* Cu4MnTe4 (space group I-42m), substitutional Bi on the Te site, site fraction 1/16: HSE06 total spin moment per cell 13.94 μ_B, maximum spin magnetic moment on a single atom 4.256 μ_B
* scheelite-type SrCrO4, substitutional vanadium on the Cr site, x_V = 25%: r2SCAN total spin moment per cell 1 μ_B, maximum spin magnetic moment on a single atom 0.214 μ_B
* Ag3AsS4 (space group Pmn21), Br substituting for S (site 1 of 3), 1 in 16: r²SCAN+D4 total spin moment per cell 1 μ_B, maximum spin magnetic moment on a single atom 0.147 μ_B